We ran r²SCAN on Ca<sub>7</sub>GeNi [P-6m2] and found that its volume of the conventional unit cell (9 atoms) is 330.6 Å³.
We ran r2SCAN0 on Lu<sub>2</sub>MgTe<sub>4</sub> [Fd-3m] and found that its volume of the conventional unit cell (56 atoms) is 1891 Å³.
When C17H15ClN2O5 [P-1] is calculated with r2SCAN+rVV10, the volume of the conventional unit cell is 770.4 Å³, the number of atoms in the cell is 80 and the volume per atom is 9.630 Å³.
When As<sub>2</sub>SeTe<sub>2</sub> [R-3m] is calculated with PET-MAD-S 1.6+D3(BJ) (machine-learned potential), the volume of the conventional unit cell (hexagonal axes) is 399.0 Å³ and the number of formula units Z is 3.